{"formula": "monoclinic ordered AgGaS0.5Te1.5", "sg": "C2, No. 5", "case": "at 4.5 GPa", "xc": "r2SCAN meta-GGA", "mean atomic volume [Å^3/atom]": 25.7}
{"formula": "orthorhombic BaCaMgSbP", "sg": "Cmc21, No. 36", "case": "vacancy on the Sb sublattice", "xc": "r2SCAN+rVV10 with HSE06 band edges", "remark": "further charges may be stable", "ZPL of the conduction-band-to-defect transition (initial charge state +2) [eV]": 0.85, "relaxation energy E_rel (electron capture, initial charge +2) [eV]": 0.26, "mean phonon energy Eph for capture of an electron by the +2 charge state [meV]": 23, "Huang–Rhys factor (lower bound) for electron capture in the +2 charge state": 11.2, "classical energy barrier to non-radiative electron capture by the defect in charge state +2 [eV]": 0.33, "free-to-bound emission peak (radiative electron capture, initial q = +2) [eV]": 0.59}
{"formula": "monoclinic mercury(II) molybdate", "sg": "C2/c, No. 15", "xc": "r2SCAN meta-GGA", "elastic stiffness constant C11 [GPa]": 248, "elastic stiffness constant C12 [GPa]": 85.3, "elastic stiffness constant C13 [GPa]": 62.0, "elastic stiffness constant C22 [GPa]": 80.3, "elastic stiffness constant C23 [GPa]": 27.0, "elastic stiffness constant C33 [GPa]": 112}
{"formula": "rhombohedral BeCrN2(10-14)", "sg": "R3m, No. 160", "case": "NM calculation", "xc": "r2SCAN meta-GGA", "remark": "may be polar", "surface formation energy [J m-2]": 2.54}
{"formula": "orthorhombic AgRuGa", "sg": "Pmmm, No. 47", "xc": "LAK", "mean atomic volume [Å^3/atom]": 19.4}
{"formula": "orthorhombic BaCuSn2S4", "sg": "Cmcm, No. 63", "xc": "r2SCAN meta-GGA", "real part of the dielectric constant at a wavelength of 633 nm": 8.8, "imaginary dielectric function ε2(633 nm)": 2.9}
{"formula": "tetragonal V3MnRu2", "sg": "P4/mmm, No. 123", "xc": "r2SCAN meta-GGA", "reflection dip wavelength λ_dip [nm]": 740, "reflectivity at the dip [%]": 56}
{"formula": "low-temperature phase manganese bismuth(0001)", "sg": "P63/mmc, No. 194", "case": "outermost layer a half-occupied layer of Mn, subsurface Bi", "xc": "r2SCAN meta-GGA", "WF [eV]": 3.83}
{"formula": "monoclinic Cd2SnZn2Te5", "sg": "Cm, No. 8", "case": "ordered Cm structure with 53% unlike-atom pairs", "xc": "DFT (PBEsol)", "remark": "doubtful", "hole conductivity effective mass (directional harmonic mean) [m_e]": 1.189}
{"formula": "NaMnF3", "sg": "Pnma", "xc": "rev-vdW-DF2", "local spin moment on Mn [μB]": 4.13}
{"formula": "rhombohedral Ti4Ir2Co", "sg": "R-3m, No. 166", "xc": "r2SCAN meta-GGA", "a [Å]": 4.305, "c-axis lattice parameter [Å]": 20.82}
{"formula": "orthorhombic MgAl4As4Te", "sg": "Cmc21, No. 36", "xc": "HSE06 hybrid DFT", "computed bandgap energy [eV]": 2.10}